Mn3TeO6 (R-3, No. 148)
functional: DFT (PBEsol)
unit-cell volume (hexagonal axes, 60 atoms): 721.2 Å³

Sn4SrS5 (Immm, No. 71)
functional: DFT (PBEsol)
conventional cell volume: 488.9 Å³
number of formula units Z: 2
volume per atom: 24.45 Å³

NiAs-type SnPt (P63/mmc, No. 194)
functional: DFT-LDA
cell volume: 79.25 Å³
number of formula units Z: 2

Ga2MgO4 (R3m, No. 160)
functional: DFT (PBEsol)
conventional cell volume (hexagonal axes, 42 atoms): 433.8 Å³
volume per atom: 10.33 Å³

CdSiAsP (I212121, No. 24)
functional: DFT (r2SCAN)
volume of the unit cell (Z = 4): 360.5 Å³

Mg4S2SeTe (Cmmm, No. 65)
functional: DFT (PBE)
cell volume: 342.6 Å³
number of formula units Z: 2

Cd4STe3 (R3m, No. 160)
functional: DFT (PBEsol)
volume of the conventional unit cell (hexagonal axes): 759.6 Å³
number of formula units Z: 3
volume per atom: 31.65 Å³

SnIn5Mg2Ni4 (P-42m, No. 111)
functional: hybrid DFT (HSE06)
unit cell volume (Z = 1): 232.1 Å³

Sb2SSeTe (Cm)
functional: rVV10
unit cell volume: 882.4 Å³
number of atoms in the cell: 30

La2MgBi2 (I4/mmm)
functional: DFT (r2SCAN)
unit cell volume: 657.6 Å³
number of atoms in the cell: 20

Rh2PtO4 (Fmmm, No. 69)
functional: DFT (r2SCAN)
conventional cell volume: 351.7 Å³
number of formula units Z: 4
volume per atom: 12.56 Å³

Al4Cu3Ru (P4/mmm, No. 123)
functional: MACE-MPA-0 (machine-learned potential)
conventional cell volume: 106.3 Å³
number of formula units Z: 1

AlB2-type MgB2
functional: DFT (r2SCAN)
unit-cell volume (Z = 1): 28.65 Å³
volume per atom: 9.550 Å³

GaAuAg2F6 (C2/m, No. 12)
functional: DFT (PBEsol)
cell volume V: 278.7 Å³
number of atoms in the cell: 20

Sc2GaBN4 (Pm, No. 6)
functional: DFT (PBE)
cell volume (Z = 1): 94.43 Å³

Ta3SeI7 (P63mc, No. 186)
functional: HSE06+D3
unit cell volume: 635.4 Å³
number of atoms in the cell: 22

Pd2NiLi (Cmmm, No. 65)
functional: DFT (r2SCAN)
unit-cell volume (Z = 2): 103.4 Å³

Na2BaSiS3Se (P1, No. 1)
functional: SG4
cell volume V (8 atoms): 191.6 Å³

Zn3CdMgSe5 (Imm2, No. 44)
functional: PET-MAD-S 1.6 (machine-learned potential)
unit cell volume (20 atoms): 491.1 Å³

L12 ZnPt3 (Pm-3m, No. 221)
functional: DFT-LDA
unit-cell volume: 56.86 Å³
number of atoms in the cell: 4

BiCaKCl6 (P21, No. 4)
functional: hybrid DFT (HSE06)
unit cell volume (Z = 2): 571.1 Å³

Al2AsSb (P-4m2, No. 115)
functional: DFT-LDA
cell volume V: 101.1 Å³
number of formula units Z: 1

Al2Ru3Ta (Cmmm, No. 65)
functional: DFT (r2SCAN)
volume of the unit cell (12 atoms): 169.4 Å³
volume per atom: 14.12 Å³

Sn2GePb (P-6m2, No. 187)
functional: DFT (r2SCAN)
conventional cell volume (8 atoms): 268.2 Å³
volume per atom: 33.53 Å³